First-principles data

Q: What does HSE06 + SOC give for conduction-band electrons in ordered SnTe0.2S0.8 (space group C2/m, no. 12)?
A: The largest ratio of power factor to scattering time at 600 K with a thermopower of at least 100 μV/K in magnitude is 28 ×10¹⁰ W/(m K² s).

Task: estimate the r2SCAN + SOC result for AgGaTeS (space group Cc, no. 9) (remark: The undoped crystal's own electrons and holes change the coefficient by 10 μV/K or more up to 10¹⁸ per cm³ at 900 K, and the second set's often at heavier doping and lower temperature too. Those values hang on the gap, and on giving electrons and holes the same relaxation time. r2SCAN usually makes a gap too narrow. HSE06 gives these bands a gap of 1.58 eV).
Answer: intrinsic Seebeck coefficient along the direction of highest electrical conductivity at 600 K -389 uV/K, intrinsic Seebeck coefficient along the direction of highest electrical conductivity at 900 K -396 uV/K, Seebeck coefficient S of the undoped material at 600 K along the axis of second-highest conductivity -731 uV/K, Seebeck coefficient S of the undoped material at 900 K along the axis of second-highest conductivity -475 uV/K, Seebeck coefficient S of the undoped material at 600 K along the principal axis of lowest conductivity -653 uV/K and Seebeck coefficient S of the undoped material at 900 K along the principal axis of lowest conductivity -477 uV/K

Task: estimate the PET-OMat-S (machine-learned potential) result for a neutral selenium vacancy defect (VSe) (site 1 of 3) in MgZn5S3Se3 (space group Cm, no. 8) (36-atom cell, μ_i = μ_i(pure element)).
Answer: formation energy E_f 3.4 eV

Q: What does r2SCAN+rVV10 give for monolayer MoS2 on Ti(10-10) (remark: the sheet didn't stay whole)?
A: The energy per unit area to separate the interface into unrelaxed slabs is 5.34 J m⁻², the equilibrium interlayer distance d_eq is 1.44 angstrom, the WF of the contact is 3.80 eV and the vacuum level (VL) shift due to the added sheet is 1.41 eV.

Task: estimate the r2SCAN + SOC result for FeCo5 (space group Cmmm, no. 65).
Answer: spin-only saturation magnetization μ₀M_s 2.18 T

Task: estimate the r2SCAN result for K2MgMo2O8·2H2O (space group P-1).
Answer: bulk elastic modulus 38 GPa

Task: estimate the r2SCAN result for SrPdGa2Si (space group Imm2, no. 44).
Answer: formation energy from the elements -0.6 eV atom⁻¹

Q: What does r2SCAN+rVV10 give for AgSnTeSe (space group R-3m)?
A: The average Ag Bader charge is 0.28 e, the average Sn Bader charge is 0.85 e, the average Te Bader charge is -0.47 e and the average Se Bader charge is -0.67 e.